According to TM, La1 O1 Sn1 (space group P4/nmm, #129) has a conventional cell volume of 136.8 Å³ and a number of formula units Z of 2.
At the r2SCAN level, I6 K1 Rb3 Tl2 (space group C2, #5) shows a cell volume of 1135 Å³ and a number of formula units Z of 2.
At the r²SCAN+U level, Ba4 O26 Ti11 (space group P1, #1) shows a unit-cell volume of 536.7 Å³, a number of formula units Z of 1 and a volume per atom of 13.09 Å³.
According to r²SCAN+rVV10, As2 Cl12 Mg3 (space group P3, #143) has a cell volume of 426.5 Å³, a number of atoms in the cell of 17 and a volume per atom of 25.09 Å³.
According to r²SCAN+SOC, Al1 W2 (space group P42/mnm, #136) has a unit cell volume (30 atoms) of 455.2 Å³ and a volume per atom of 15.17 Å³.
According to SevenNet-l3i5 (machine-learned potential), ordered Si0.5Sn0.5 (space group Cm, #8) has a unit cell volume of 326.7 Å³, a number of atoms in the cell of 12 and a volume per atom of 27.22 Å³.
According to HSEsol, O8 Sr2 Ti3 (space group Cmm2, #35) has a cell volume (Z = 2) of 297.2 Å³.
According to r²SCAN+rVV10, C11H13BrO (space group P21, #4) has a cell volume (Z = 2) of 499.7 Å³ and a volume per atom of 9.610 Å³.